Simulation summary

Calculations on TaSbO$_5$ in C2/c with r2SCAN meta-GGA yield a shear modulus of 114 GPa, a Young's modulus of 293 GPa, a Poisson ratio of 0.28, a density of 7.46 g/cm³, a hydrostatic bulk modulus of 218 GPa and a universal anisotropy index of 2.0.
With HSE06 hybrid DFT, we obtain for Pt at a substitutional site complexed with a C interstitial defect (Pt$_\text{Si}$–C$_\text{i}$) in c-Si (remark: Pt_Si–C_i(0) can rearrange into a lower defect; the host may rearrange around Pt_Si–C_i(0); Pt_Si–C_i can rearrange into a lower defect) a binding energy (positive if they attract) (Fermi level at mid-gap) of 1.63 eV and a binding energy (positive if they attract) (between neutral defects) of 1.63 eV.
With r2SCAN meta-GGA, we obtain for K4P2O7 in P63/mmc a mean Bader charge (K) of 0.88 e, a mean Bader charge (P) of 3.86 e and a mean Bader charge (O) of -1.61 e.
Calculations on a C-for-O substitution (C$_\text{O}$) in Li$_2$HfO$_3$ in C2/c (site 8f at 0.23 0.42 0.51) with r2SCAN with HSE06 band edges (remark: further charges may be stable) yield a transition level above valence band (+4/+2) of 2.73 eV, a transition level below conduction band (+4/+2) of 3.29 eV, a transition level above valence band (+2/0) of 2.76 eV, a transition level below conduction band (+2/0) of 3.26 eV, a transition level above valence band (-1/-2) of 3.75 eV and a transition level below conduction band (-1/-2) of 2.26 eV.
Calculations on Pd3Ni3GeSi5 in P4mm (-1.2% uniaxial strain along [110]) with r2SCAN meta-GGA yield a density of states within about 0.4 eV of the Fermi level of 0.280 states/eV per atom, an energy relative to the unstrained cell of 1.476 meV/atom and a uniaxial stress, positive in tension of -2.974 GPa.
Calculations on GaAlAs2 in P21/m (on the lattice of GaAlP2) with r2SCAN meta-GGA yield a mean distance to the nearest neighbour of 2.373 Å and a mean distance from the As site to its 4 nearest neighbours of 2.376 Å.
Calculations on Ca2NI in P63/mmc with r2SCAN with spin–orbit coupling yield a valence spin splitting of 0.00 meV, a valence spin splitting coefficient α of 0.00 eV Å, a conduction spin splitting of 0.00 meV and a conduction spin splitting coefficient α of 0.00 eV Å.
With r2SCAN+rVV10, we obtain for a La$_2$BiO$_2$(101)/Cs$_2$O(0001) junction (remark: this method failed a lab check: work of separation) a work of separation of 0.586 J/m².
Calculations on Au$_4$Ge$_4$Bi$_3$Sb in P3m1 with r2SCAN meta-GGA yield a formation energy of 0.12 eV/atom.
With r2SCAN+U, we obtain for Rb2Cr2O(AsO4)2 in Pnma a formation energy of -1.99 eV/atom.
With DFT (PBEsol), we obtain for YInSc2B2N6 in Cm (remark: doubtful) a mean electronic relative permittivity of 8.180 and a long-wavelength refractive index (mean over directions) of 2.860.
With r2SCAN meta-GGA, we obtain for orthorhombic Ba₄PdTaO₈ in Cmmm a Neel temperature of 50 K, a mean field temperature of 103 K, a Curie Weiss temperature of -98 K and a magnon bandwidth of 64 meV.